DFT results

When rhombohedral ScCr(BO3)2 in R-3 (temperature: 300) is calculated with Boltzmann equation in r²SCAN, the mean width of the phonons, as a share of their frequency, at 300 K by the Boltzmann equation in r2SCAN is 0.70 % and the share of the lattice thermal conductivity that is tunnelling between modes at 300 K by the Boltzmann equation in r2SCAN is 1.29 %.